DFT results

| crystal | space group | system | method | remark | result |
|---|---|---|---|---|---|
| Ca1 Co2 O3 | Cmmm | - | PBEsol | - | volume 11.2 Å³ per atom |
| B20 Ni21 Zn2 | I4/mmm | - | r²SCAN | - | mean Bader charge (Ni) 0.21 e; mean Bader charge (Zn) 0.39 e; mean Bader charge (B) -0.26 e |
| crystalline Nb3MoC4 gate electrode on amorphous HfSiO4, with 2 interfacial O atoms per nm² | - | - | r2SCAN with HSE06 band edges | a learned potential made the glass; doubtful | hole barrier 3.022 eV |
| chromium(II) chloride | I4_1/a | - | r2SCAN+rVV10 | - | net moment 0.00 μB per atom |
| Mg2ZnSi | - | (010) film, about 8 Å thick (on the ordered crystal's own axes), with Al for the outermost Mg | HSE06 | - | density of states within about 0.2 eV of the Fermi level 0.339 states/eV per atom |
| Ag3 Na1 Se4 Zr1 | P-43m | point defect Sr_Na, 1 in 4 | HSE06 | - | theoretical widest gap near the Fermi level 2.033 eV; theoretical gap between filled and empty levels 0.000 eV |
| Au1 Te6 V2 | C2/m | - | r2SCAN+rVV10 | - | elastic constant (C11) 62.2 GPa; elastic constant (C12) 35.9 GPa; elastic constant (C13) 14.7 GPa; elastic constant (C22) 84.6 GPa; elastic constant (C23) 13.7 GPa; elastic constant (C33) 90.8 GPa |
| glassy HfO2 | - | point defect Zr_Hf, mean over sites | HSE06 | this method failed its lab check; a learned potential made the glass; the carrier often lies away from the defect | transition level above valence band (+1/0) 0.91 eV; transition level below conduction band (+1/0) 4.71 eV; transition level above valence band (0/-1) 4.99 eV; transition level below conduction band (0/-1) 0.63 eV |
| O4 Pd1 Ru1 | P2_1/c | - | HSE06 | - | theoretical least direct gap 0.73 eV |
| Fe14 O24 Zn3 | Imm2 | - | r2SCAN+U | - | net moment 0.98 μB per atom |
| Mg8Ag6Al | R-3 | - | r²SCAN | - | colour CIELAB (L*) 84; colour CIELAB (a*) 3; colour CIELAB (b*) 3; colour CIELAB (C*) 4 |
| TiW6Fe | R-3m | double counting: fixed, bands: r2scan, kelvin: 600 | r2SCAN+DMFT at 600 K with a fixed double counting | - | magnetic ions' share of the states at the poorer edge of the gap by DMFT, taken as 0 if there is no gap or a wide band sets it 0.00 % |
| NaCuNpSe3 | Cmcm | 237Np Mössbauer spectrum | r²SCAN | - | isomer shift against NpAl2 (Np) 4 mm/s |
| Mg1 P1 Te3 | C2/m | mobile holes (h⁺) | r2SCAN + SOC | The undoped crystal's own electrons and holes change the coefficient by 10 μV/K or more up to 10¹⁸ per cm³ at 900 K, and the second set's often at heavier doping and lower temperature too. Those values hang on the gap, and on giving electrons and holes the same relaxation time. r2SCAN usually makes a gap too narrow. HSE06 gives these bands a gap of 1.44 eV | Seebeck coefficient at 300 K (doping 1e+18 per cm³) 549 μV/K; Seebeck coefficient at 300 K (doping 1e+19 per cm³) 353 μV/K; Seebeck coefficient at 300 K (doping 1e+20 per cm³) 175 μV/K; Seebeck coefficient at 300 K (doping 1e+21 per cm³) 52 μV/K |
| Co1 In3 Sc3 Sn2 | P-62m | - | r²SCAN | - | volume 21.5 Å³ per atom |
| Ca1 Cu1 Se2 Te1 Y1 | Cmcm | point defect Zr_Y | r2SCAN+rVV10 with HSE06 band edges | further charges may be stable | unpaired electrons (charge +1) 0.00; unpaired electrons (charge 0) 1 |
| platinum tetrafluoride | Cmce | - | r2SCAN+rVV10 | - | cohesive energy with spin-orbit coupling 3.24 eV/atom |
| R-3m CdCN2(01-12) on Fm-3m CaO(100) | - | - | r2SCAN+rVV10 | - | work of separation 0.851 J/m²; shortest distance across 2.36 Å; interface dipole 1.23 eV |
| Pd3 Y1 Zn2 | P6_3/mmc | - | r²SCAN | - | states at the Fermi level per eV per atom of its element (Y 4d) 0.65; states at the Fermi level per eV per atom of its element (Pd 4d) 0.17; states at the Fermi level per eV per atom of its element (Zn 3d) 0.009 |
| Se4 V5 | C2/m | - | r²SCAN | - | shear modulus 41.8 GPa; Young's modulus 102 GPa; Poisson ratio 0.22; density 5.73 g/cm³; hydrostatic bulk modulus 60.2 GPa; universal anisotropy index 0.77 |
| Ga1 Ir1 Ru1 Zn1 | F-43m | - | r²SCAN | - | states at the Fermi level per eV per atom of its element (Ru 4d) 1.92; states at the Fermi level per eV per atom of its element (Ir 5d) 1.19; states at the Fermi level per eV per atom of its element (Zn 3d) 0.054; states at the Fermi level per eV per atom of its element (Ga 4s) 0.031; states at the Fermi level per eV per atom of its element (Ga 4p) 0.16 |
| Au4 Pd4 Ti1 | I4/mmm | - | r²SCAN | - | states at the Fermi level 0.26 per eV per atom |
| Mo1 Ni2 | P6/mmm | - | MACE-MPA-0 (machine-learned potential) | - | elastic constant C44 59.98 GPa; Poisson's ratio (Hill average) 0.342; longitudinal speed of sound in a polycrystal 6.321 km/s; transverse speed of sound in a polycrystal 3.100 km/s; elastic Debye temperature 448.6 K |
| LaAcCuO4 | I4mm | - | r2SCAN+U | - | energy above hull 17 meV/atom; density 8.32 g/cm³; formation energy with spin-orbit coupling -2.906 eV/atom |